Task: estimate the r2SCAN result for RuIrZnSn in F-43m.
Answer: E_hull 38 meV per atom, cohesive energy per atom 4.73 eV/atom, density of states at the Fermi energy 0.26 per eV per atom, bare electronic specific heat coefficient γ 2.40 mJ/(mol K²), density 13.21 g cm⁻³ and SOC-corrected formation energy -0.172 eV/atom

Q: What does r2SCAN give for ScTi2Se4 in #12?
A: The E_hull is 18 meV per atom, the cohesive energy per atom is 4.91 eV/atom, the density of states at the Fermi energy is 0.31 per eV per atom, the bare electronic specific heat coefficient γ is 5.11 mJ/(mol K²) and the density is 5.05 g cm⁻³.

Task: estimate the r2SCAN result for NiInNbSe3 in #11.
Answer: E_hull 78 meV per atom, cohesive energy per atom 4.18 eV/atom, density of states at the Fermi energy 0.13 per eV per atom, bare electronic specific heat coefficient γ 1.80 mJ/(mol K²) and density 6.12 g cm⁻³

Q: What does r2SCAN give for SrAl2Sn2 in #139?
A: The E_hull is 119 meV per atom, the cohesive energy per atom is 3.34 eV/atom, the density of states at the Fermi energy is 0.21 per eV per atom, the bare electronic specific heat coefficient γ is 2.50 mJ/(mol K²), the density is 4.68 g cm⁻³ and the SOC-corrected formation energy is -0.244 eV/atom.